{"formula": "SnGeSi3", "sg": "R3m", "xc": "GFN1-xTB (tight binding)", "unit cell volume (hexagonal axes) [Å³]": 730.1, "number of formula units Z": 6}
{"formula": "Be4SiC3N8", "sg": "C2", "xc": "SG4", "unit cell volume [Å³]": 211.8, "number of formula units Z": 2}
{"formula": "Mo2TiSi3", "sg": "Amm2", "xc": "SevenNet-l3i5 (machine-learned potential)", "unit cell volume (12 atoms) [Å³]": 170.5}
{"formula": "BaMg2P2", "sg": "P-3m1", "xc": "DFT-r2SCAN", "unit cell volume [Å³]": 125.2, "number of atoms in the cell": 5, "volume per atom [Å³]": 25.04}
{"formula": "HfMoZr4N6", "sg": "Pm", "xc": "HISS", "unit cell volume [Å³]": 137.4, "number of formula units Z": 1, "volume per atom [Å³]": 11.45}
{"formula": "Cu3Bi2", "sg": "P-3m1", "xc": "DFT-PBE", "unit cell volume [Å³]": 104.6, "number of formula units Z": 1}
{"formula": "ZnInF6", "sg": "R-3", "xc": "DFT-r2SCAN", "unit cell volume (hexagonal axes, 24 atoms) [Å³]": 320.9}
{"formula": "rhombohedral antimony", "xc": "DFT-PBEsol", "unit cell volume (hexagonal axes, 6 atoms) [Å³]": 178.7}
{"formula": "zinc-blende InP", "sg": "F-43m", "xc": "GFN1-xTB (tight binding)", "unit cell volume (8 atoms) [Å³]": 213.3}
{"formula": "delta2-molybdenum mononitride", "xc": "vdW-DF-cx", "unit cell volume [Å³]": 39.76, "number of formula units Z": 2}
{"formula": "TiW2MoSi8", "sg": "Pmmm", "xc": "PET-OMat-S (machine-learned potential)", "unit cell volume (12 atoms) [Å³]": 165.0}
{"formula": "ordered Sn0.2Si0.8", "sg": "I-4m2", "xc": "DFT-PBEsol", "unit cell volume [Å³]": 450.6, "number of atoms in the cell": 20, "volume per atom [Å³]": 22.53}
{"formula": "corundum-type Mg4Ta2O9", "xc": "DFT-HSE06", "unit cell volume (Z = 2) [Å³]": 322.6}
{"formula": "BaSrCu4O4", "sg": "I-4m2", "xc": "rigid-ion Morse (force field)", "remark": "doubtful: it relaxed to a cell whose proportions differ from the given one's by over 8%", "unit cell volume [Å³]": 298.2, "number of formula units Z": 2, "volume per atom [Å³]": 14.91}
{"formula": "Ba4TiRuO8", "sg": "Cmmm", "xc": "DFT-PBEsol", "unit cell volume [Å³]": 418.1, "number of atoms in the cell": 28}
{"formula": "Cu2InGaTe4", "sg": "I-4", "xc": "PET-MAD-S 1.6 (machine-learned potential)", "unit cell volume [Å³]": 489.2, "number of formula units Z": 2}
{"formula": "CsErZnTe3", "sg": "Cmcm", "xc": "DFT-r2SCAN", "unit cell volume [Å³]": 873.1, "number of atoms in the cell": 24}
{"formula": "LuRuZn4", "sg": "F-43m", "xc": "DFT-HSE06", "unit cell volume (24 atoms) [Å³]": 366.7}
{"formula": "ordered Hf0.25Ti0.75O2", "sg": "Cm", "xc": "PET-OMat-S (machine-learned potential)", "unit cell volume [Å³]": 308.9, "number of atoms in the cell": 24}
{"formula": "PbAl2CGe", "sg": "P3m1", "xc": "DFT-PBE", "unit cell volume (Z = 1) [Å³]": 96.43, "volume per atom [Å³]": 19.29}
{"formula": "TaCuSn", "sg": "P6_3/mmc", "xc": "DFT-HSE06", "unit cell volume [Å³]": 101.4, "number of formula units Z": 2, "volume per atom [Å³]": 16.91}
{"formula": "AgNi3Al4", "sg": "Cmmm", "xc": "DFT (LDA)", "unit cell volume (Z = 2) [Å³]": 198.2}
{"formula": "Sc3Ni3LiZn2Al3", "sg": "Imm2", "xc": "vdW-DF2", "unit cell volume (Z = 2) [Å³]": 375.8, "volume per atom [Å³]": 15.66}
{"formula": "TiMoSi2", "sg": "Pmm2", "xc": "SCAN", "unit cell volume [Å³]": 57.65, "number of formula units Z": 1, "volume per atom [Å³]": 14.41}
{"formula": "ε-Ag3Sn", "sg": "Pmmn", "xc": "DFT-r2SCAN", "unit cell volume (Z = 2) [Å³]": 150.5}
{"formula": "Ti2NbZn", "sg": "I4/mmm", "xc": "DFT-PBEsol", "unit cell volume [Å³]": 127.1, "number of atoms in the cell": 8}
{"formula": "Zr4GeSb7", "sg": "Pm", "xc": "PET-MAD-S 1.6 (machine-learned potential)", "unit cell volume [Å³]": 282.8, "number of formula units Z": 1, "volume per atom [Å³]": 23.57}
{"formula": "Ca2ZrTiO6", "sg": "R3m", "xc": "rigid-ion Morse (force field)", "remark": "doubtful", "unit cell volume (hexagonal axes) [Å³]": 379.4, "number of formula units Z": 3}
{"formula": "Be4SbTe2I", "sg": "I-42m", "xc": "r²SCAN+rVV10", "unit cell volume [Å³]": 368.2, "number of atoms in the cell": 16}
{"formula": "Ti5Ir", "sg": "Cmmm", "xc": "DFT-r2SCAN", "unit cell volume (12 atoms) [Å³]": 191.7}
{"formula": "InAl3N4", "sg": "Cm", "xc": "SCAN", "unit cell volume [Å³]": 185.0, "number of formula units Z": 2}
{"formula": "Y5RuAl4", "sg": "P4/mmm", "xc": "PET-MAD-S 1.6 (machine-learned potential)", "unit cell volume (Z = 1) [Å³]": 226.7}